Within r2SCAN+rVV10, SrC2 [P4_2/mnm] is found to have a unit cell volume (Z = 2) of 122.2 Å³.
Within PBEsol, YRh [P2_1/m] is found to have a volume of the conventional unit cell of 81.66 Å³, a number of atoms in the cell of 4 and a volume per atom of 20.41 Å³.
Ba2TiFeO6 [Fm-3m] was studied in PBEsol (remark: doubtful), where its unit cell volume equals 474.1 Å³ and its number of formula units Z equals 4.
Within LDA, AgI [Fm-3m] is found to have a conventional cell volume of 206.8 Å³, a number of atoms in the cell of 8 and a volume per atom of 25.85 Å³.
NaLiNb2O6 [R3] was studied in MACE-MPA-0 (machine-learned potential), where its cell volume (hexagonal axes) equals 359.7 Å³ and its number of formula units Z equals 3.
Within r2SCAN, α-Si3N4 [P31c] is found to have a unit cell volume (Z = 4) of 292.6 Å³.
ZrNbBeB3 [P3m1] was studied in r2SCAN, where its unit cell volume (Z = 1) equals 61.20 Å³ and its volume per atom equals 10.20 Å³.
NaCaPS4 [P2_1/m] was studied in r2SCAN, where its volume of the unit cell (14 atoms) equals 324.2 Å³.
Within PBEsol, Zn2Y6Ga3Si [I4mm] is found to have a unit cell volume of 519.2 Å³ and a number of formula units Z of 2.
Ni3IrGe2Si2 [I4mm] was studied in SevenNet-0 (machine-learned potential), where its cell volume V (16 atoms) equals 209.8 Å³.
Within HSE06, KCO3 [R-3c] is found to have a conventional cell volume (hexagonal axes, Z = 6) of 546.0 Å³ and a volume per atom of 18.20 Å³.
Within r2SCAN+rVV10, BaCaMnTe3 [Pnma] is found to have a unit cell volume (24 atoms) of 800.4 Å³.
ZrAsN [Cmcm] was studied in r2SCAN, where its unit cell volume (Z = 4) equals 225.4 Å³ and its volume per atom equals 18.78 Å³.
La2EuO2 [I4/mmm] was studied in r2SCAN, where its unit cell volume (10 atoms) equals 307.8 Å³ and its volume per atom equals 30.78 Å³.
Within PBEsol, Eu2BiSb2 [Immm] is found to have a unit cell volume of 296.9 Å³ and a number of formula units Z of 2.
Within PBEsol, BaSeO3 [P2_1/m] is found to have a volume of the conventional unit cell of 171.9 Å³ and a number of atoms in the cell of 10.
Ge5Si [I-4m2] was studied in GFN1-xTB (tight binding), where its unit-cell volume equals 287.2 Å³ and its number of formula units Z equals 2.
In3PAsSb [P3m1] was studied in PBE+D3, where its conventional cell volume (6 atoms) equals 180.1 Å³ and its volume per atom equals 30.02 Å³.
Within r2SCAN, Au2Cu [Cmmm] is found to have a conventional cell volume (12 atoms) of 188.1 Å³ and a volume per atom of 15.67 Å³.
CuSnBi [P-43m] was studied in PBEsol, where its unit cell volume (12 atoms) equals 284.4 Å³ and its volume per atom equals 23.70 Å³.
Within r2SCAN+rVV10, C16H15BrN2O [P-1] is found to have a volume of the conventional unit cell (70 atoms) of 692.3 Å³.
Within PET-OMat-S+D3(BJ) (machine-learned potential), Ba2CaV2O8 [R-3m] is found to have a conventional cell volume (hexagonal axes, 39 atoms) of 600.3 Å³.
Within rVV10, Au2SnTe3 [Cmc2_1] (remark: doubtful: the cells may differ in a second way, such as a distortion that only some of them made, so their differences needn't come from the stated change) is found to have a unit-cell volume (Z = 4) of 822.1 Å³.
Within PBE+D3(BJ), BiSbSeTe2 [C2/m] is found to have a unit cell volume of 615.0 Å³ and a number of formula units Z of 4.